DFT results

crystal  symmetry  system  method  remark  result  lab value
RbScSn2F8  P-1  -  r²SCAN  -  energy above the convex hull 47 meV atom⁻¹; energy of cohesion 4.64 eV per atom; density ρ 4.11 g/cm^3; spin-orbit-corrected formation energy per atom -3.109 eV per atom  -
BaCuSn3  I4mm  -  r2SCAN+rVV10  -  shear modulus 26.9 GPa; Young's modulus E 69.6 GPa  -
AgAlS2  P3m1  +1.5% biaxial strain parallel to (11-20)  PET-OMAD-S (machine-learned potential)  -  E_strained − E_unstrained 3.816 meV atom⁻¹; average in-plane normal stress (+ tensile, − compressive) 2.339 GPa  -
PbSnS2  Pmc21  -  HISS+SOC  -  calculated band-gap energy 1.11 eV  PbSnS2 (Pnma): optical gap = 1.05 eV
Sr3MnSi2O8  P-3m1  (01-11) surface plane, terminated by a half layer of Sr over O, from the bulk band edges  HSE06  -  surface IP 3.90 eV  -
MgMoTeO6  P21212  -  r2SCAN and r2SCAN+rVV10  -  high-frequency dielectric constant 4.23; phonon contribution to the static permittivity 10.1; refractive index (RI) 2.06; n_max − n_min 0.312; R (below E_g) 0.119; electronic polarizability α_e 14.4 Å³ per formula unit  -
MnPd4Cu4  I4/mmm  -  HISS  -  magnetic moment 0.52 μB per atom  -
Ac2ScCrO6  P21/c  -  r2SCAN+U  -  Sc 3d PDOS per atom integrated over occupied states 1.2; occupied Sc 3d band center relative to the valence band maximum -3.50 eV; Cr 3d PDOS per atom integrated over occupied states 4.1; occupied Cr 3d band center relative to the valence band maximum -2.10 eV; Ac 6d PDOS per atom integrated over occupied states 1.1; occupied Ac 6d band center relative to the valence band maximum -3.38 eV  -
Cr(SO4)2  C2/m  -  r2SCAN+U+rVV10  In frozen waves, with the same functional and other k-points, the mode nearest to the one at 76 cm⁻¹ lies at 92, so that frequency is doubtful; In frozen waves, with the same functional and other k-points, the mode nearest to the one at 1591 cm⁻¹ lies at 1324, so that frequency is doubtful  percent change in lattice parameter a per 1% change in volume 0.42; relative change in lattice constant b (%) for a volume expansion of 1% 0.53; percent change in lattice parameter c per 1% change in volume 0.04  -
Tc2Ge  I4/mmm  -  r²SCAN  -  magnetic moment 0.00 μB per atom  -
double perovskite NaBa2O6I  -  -  r²SCAN  -  lowest ω_opt(Γ) (< 0 if imaginary) 69.03 cm-1; isotropic average of the lattice thermal conductivity tensor at 300 K 4.301 W/mK; mean phonon thermal conductivity κ_ph at 300 K, excluding phonon-isotope scattering 4.338 W/mK  -
Sr2MgAsP  Cmc21  -  r2SCAN+rVV10  -  energy above the convex hull 10 meV atom⁻¹; energy of cohesion 3.72 eV per atom; density ρ 3.69 g/cm^3  -
K3BP2  C2/c  mobile holes (h⁺)  r2SCAN with spin–orbit coupling  -  largest ratio of power factor to scattering time at 300 K 11 ×10¹⁰ W/(m K² s); largest ratio of power factor to scattering time at 600 K 22 ×10¹⁰ W/(m K² s); largest ratio of power factor to scattering time at 900 K 27 ×10¹⁰ W/(m K² s)  -
Ba2AsH  P4/nmm  -  HSE06  -  calculated band-gap energy 1.31 eV  -
TaVNiIr  Pmmm  -  r²SCAN  -  electronic DOS at the Fermi energy 0.57 per eV per atom  -
CsIn4Cl5  I4/m  -  r²SCAN  -  directionally averaged hole effective mass (harmonic mean) 0.755 m_0  -